First-principles data

calcium aluminum silicide (Ca2AlSi) (P21/m)
functional: r2SCAN meta-GGA
energy above hull: 35 meV/atom
cohesive energy: 3.57 eV/atom
states at Fermi level: 0.41 per eV per atom
unenhanced Sommerfeld coefficient: 3.84 mJ/(mol K²)
density: 2.15 g/cm³

barium palladium indium germanide (Ba2Pd4InGe3) (P-4m2)
functional: r2SCAN meta-GGA
energy above hull: 47 meV/atom
cohesive energy: 4.12 eV/atom
states at Fermi level: 0.66 per eV per atom
unenhanced Sommerfeld coefficient: 15.5 mJ/(mol K²)
density: 7.86 g/cm³

potassium calcium rhenium hydride (KCaReH9) (Pnma)
functional: r2SCAN meta-GGA
energy above hull: 52 meV/atom
cohesive energy: 2.93 eV/atom
states at Fermi level: 0.12 per eV per atom
unenhanced Sommerfeld coefficient: 3.5 mJ/(mol K²)
density: 3.86 g/cm³
formation energy with spin-orbit coupling: -0.301 eV/atom

La6SbP2Se3 (C2/m)
functional: r²SCAN+rVV10
energy above hull: 23 meV/atom
cohesive energy: 5.65 eV/atom
states at Fermi level: 0.39 per eV per atom
unenhanced Sommerfeld coefficient: 10.9 mJ/(mol K²)
density: 5.97 g/cm³
formation energy with spin-orbit coupling: -2.036 eV/atom

Pt2PdIn (I-4m2)
functional: r2SCAN meta-GGA
energy above hull: 42 meV/atom
cohesive energy: 4.88 eV/atom
states at Fermi level: 0.51 per eV per atom
unenhanced Sommerfeld coefficient: 4.84 mJ/(mol K²)
density: 15.66 g/cm³
formation energy with spin-orbit coupling: -0.391 eV/atom

Fe5Pt3 intermetallic (Cmmm)
functional: r2SCAN meta-GGA
energy above hull: 32 meV/atom
cohesive energy: 5.29 eV/atom
states at Fermi level: 0.55 per eV per atom
unenhanced Sommerfeld coefficient: 10.40 mJ/(mol K²)
density: 13.22 g/cm³
formation energy with spin-orbit coupling: -0.234 eV/atom

hexagonal Laves phase MgCo2
functional: r2SCAN meta-GGA
energy above hull: 24 meV/atom
cohesive energy: 3.70 eV/atom
states at Fermi level: 0.78 per eV per atom
unenhanced Sommerfeld coefficient: 5.52 mJ/(mol K²)
density: 5.96 g/cm³

Ti4SiC2As (P-6m2)
functional: r2SCAN meta-GGA
energy above hull: 36 meV/atom
cohesive energy: 6.11 eV/atom
states at Fermi level: 0.35 per eV per atom
unenhanced Sommerfeld coefficient: 6.64 mJ/(mol K²)
density: 5.05 g/cm³

La2Pd3PtAl2 intermetallic (P3m1)
functional: r2SCAN meta-GGA
energy above hull: 17 meV/atom
cohesive energy: 5.12 eV/atom
states at Fermi level: 0.49 per eV per atom
unenhanced Sommerfeld coefficient: 9.28 mJ/(mol K²)
density: 8.44 g/cm³
formation energy with spin-orbit coupling: -0.980 eV/atom

BaPtCuIn5 intermetallic (Imm2)
functional: r2SCAN meta-GGA
energy above hull: 29 meV/atom
cohesive energy: 3.43 eV/atom
states at Fermi level: 0.33 per eV per atom
unenhanced Sommerfeld coefficient: 6.16 mJ/(mol K²)
density: 8.36 g/cm³
formation energy with spin-orbit coupling: -0.477 eV/atom

La2Mn2Cu15 intermetallic (R-3m)
functional: r2SCAN meta-GGA
energy above hull: 22 meV/atom
cohesive energy: 3.92 eV/atom
states at Fermi level: 0.52 per eV per atom
unenhanced Sommerfeld coefficient: 23.4 mJ/(mol K²)
density: 8.18 g/cm³

Pd2Ag4Au3 (C2/m)
functional: r2SCAN meta-GGA
energy above hull: 4 meV/atom
cohesive energy: 3.44 eV/atom
states at Fermi level: 0.27 per eV per atom
unenhanced Sommerfeld coefficient: 5.67 mJ/(mol K²)
density: 13.6 g/cm³
formation energy with spin-orbit coupling: -0.110 eV/atom

Fe6CoPt intermetallic (P4/mmm)
functional: r2SCAN meta-GGA
energy above hull: 15 meV/atom
cohesive energy: 4.96 eV/atom
states at Fermi level: 0.39 per eV per atom
unenhanced Sommerfeld coefficient: 7.36 mJ/(mol K²)
density: 10.01 g/cm³
formation energy with spin-orbit coupling: -0.161 eV/atom

Sr3Fe2NbO9 (P-3m1)
functional: r²SCAN+U
energy above hull: 13 meV/atom
states at Fermi level: 0.08 per eV per atom
unenhanced Sommerfeld coefficient: 3.0 mJ/(mol K²)
density: 5.55 g/cm³

Ce2Co12P7 (P-6)
functional: r2SCAN meta-GGA
energy above hull: 2 meV/atom
cohesive energy: 4.91 eV/atom
states at Fermi level: 0.43 per eV per atom
unenhanced Sommerfeld coefficient: 21.2 mJ/(mol K²)
density: 7.88 g/cm³

In5SnBi4 intermetallic (P4/mmm)
functional: r²SCAN+rVV10
energy above hull: 117 meV/atom
cohesive energy: 2.60 eV/atom
states at Fermi level: 0.52 per eV per atom
unenhanced Sommerfeld coefficient: 12.3 mJ/(mol K²)
density: 8.85 g/cm³
formation energy with spin-orbit coupling: 0.079 eV/atom

ScMgPdGa (F-43m)
functional: r2SCAN meta-GGA
energy above hull: 45 meV/atom
cohesive energy: 3.83 eV/atom
states at Fermi level: 0.51 per eV per atom
unenhanced Sommerfeld coefficient: 4.80 mJ/(mol K²)
density: 5.85 g/cm³

Ca3IrCu2 intermetallic (Pnma)
functional: r2SCAN meta-GGA
energy above hull: 52 meV/atom
cohesive energy: 3.74 eV/atom
states at Fermi level: 0.64 per eV per atom
unenhanced Sommerfeld coefficient: 9.06 mJ/(mol K²)
density: 5.09 g/cm³
formation energy with spin-orbit coupling: -0.199 eV/atom

spinel CuHf2S4
functional: r2SCAN meta-GGA
energy above hull: 34 meV/atom
cohesive energy: 5.58 eV/atom
states at Fermi level: 0.35 per eV per atom
unenhanced Sommerfeld coefficient: 5.81 mJ/(mol K²)
density: 6.63 g/cm³
formation energy with spin-orbit coupling: -1.510 eV/atom

zirconium iridium gallium germanide (Zr3IrGa3Ge2) (P-62m)
functional: r2SCAN meta-GGA
energy above hull: 92 meV/atom
cohesive energy: 5.17 eV/atom
states at Fermi level: 0.62 per eV per atom
unenhanced Sommerfeld coefficient: 13.05 mJ/(mol K²)
density: 8.74 g/cm³
formation energy with spin-orbit coupling: -0.671 eV/atom

Sr2PtZn intermetallic (R3m)
functional: r²SCAN+rVV10
energy above hull: 0.0 meV/atom
cohesive energy: 3.53 eV/atom
states at Fermi level: 0.52 per eV per atom
unenhanced Sommerfeld coefficient: 4.88 mJ/(mol K²)
density: 5.57 g/cm³
formation energy with spin-orbit coupling: -0.587 eV/atom

Hf2Ti3In intermetallic (Pmc21)
functional: r2SCAN meta-GGA
energy above hull: 84 meV/atom
cohesive energy: 4.91 eV/atom
states at Fermi level: 0.86 per eV per atom
unenhanced Sommerfeld coefficient: 12.12 mJ/(mol K²)
density: 8.60 g/cm³
formation energy with spin-orbit coupling: -0.053 eV/atom

La2RhAu3Sn4 intermetallic (P-4m2)
functional: r2SCAN meta-GGA
energy above hull: 53 meV/atom
cohesive energy: 4.33 eV/atom
states at Fermi level: 0.51 per eV per atom
unenhanced Sommerfeld coefficient: 12.1 mJ/(mol K²)
density: 10.06 g/cm³
formation energy with spin-orbit coupling: -0.685 eV/atom

strontium aluminum germanide (Sr4Al3Ge) (Pmm2)
functional: r2SCAN meta-GGA
energy above hull: 64 meV/atom
cohesive energy: 3.09 eV/atom
states at Fermi level: 0.65 per eV per atom
unenhanced Sommerfeld coefficient: 12.32 mJ/(mol K²)
density: 3.23 g/cm³

LaRhAs (P63/mmc)
functional: r2SCAN meta-GGA
energy above hull: 23 meV/atom
cohesive energy: 5.34 eV/atom
states at Fermi level: 0.97 per eV per atom
unenhanced Sommerfeld coefficient: 6.87 mJ/(mol K²)
density: 7.96 g/cm³

Ta3WMo8 (Immm)
functional: r2SCAN meta-GGA
energy above hull: 0.0 meV/atom
cohesive energy: 6.55 eV/atom
states at Fermi level: 0.44 per eV per atom
unenhanced Sommerfeld coefficient: 12.4 mJ/(mol K²)
density: 12.8 g/cm³
formation energy with spin-orbit coupling: -0.146 eV/atom

Au2Sn2Sb (Cc)
functional: r²SCAN+rVV10
energy above hull: 94 meV/atom
cohesive energy: 3.50 eV/atom
states at Fermi level: 0.39 per eV per atom
unenhanced Sommerfeld coefficient: 4.55 mJ/(mol K²)
density: 10.13 g/cm³
formation energy with spin-orbit coupling: -0.044 eV/atom

PtCu12Au3 (P4/mmm)
functional: r2SCAN meta-GGA
energy above hull: 0.0 meV/atom
cohesive energy: 3.99 eV/atom
states at Fermi level: 0.23 per eV per atom
unenhanced Sommerfeld coefficient: 8.6 mJ/(mol K²)
density: 12.48 g/cm³
formation energy with spin-orbit coupling: -0.084 eV/atom

Ba2Au5Al5 intermetallic (Amm2)
functional: r2SCAN meta-GGA
energy above hull: 0.0 meV/atom
cohesive energy: 3.95 eV/atom
states at Fermi level: 0.31 per eV per atom
unenhanced Sommerfeld coefficient: 8.8 mJ/(mol K²)
density: 9.00 g/cm³
formation energy with spin-orbit coupling: -0.708 eV/atom

yttrium zinc sulfide (Y6ZnS4) (Cmcm)
functional: r2SCAN meta-GGA
energy above hull: 0.0 meV/atom
cohesive energy: 5.21 eV/atom
states at Fermi level: 0.56 per eV per atom
unenhanced Sommerfeld coefficient: 14.5 mJ/(mol K²)
density: 4.77 g/cm³

Hf3Rh2In3 intermetallic (P-62m)
functional: r2SCAN meta-GGA
energy above hull: 0.0 meV/atom
cohesive energy: 5.29 eV/atom
states at Fermi level: 0.38 per eV per atom
unenhanced Sommerfeld coefficient: 7.12 mJ/(mol K²)
density: 11.5 g/cm³
formation energy with spin-orbit coupling: -0.646 eV/atom

Ba5NiAu intermetallic (C2/c)
functional: r2SCAN meta-GGA
energy above hull: 105 meV/atom
cohesive energy: 2.76 eV/atom
states at Fermi level: 0.58 per eV per atom
unenhanced Sommerfeld coefficient: 9.66 mJ/(mol K²)
density: 4.60 g/cm³
formation energy with spin-orbit coupling: -0.146 eV/atom